DFT results

At the r2SCAN+D4 level, AgHgSI (P2₁2₁2₁) shows a unit cell volume of 468.1 Å³ and a number of atoms in the cell of 16.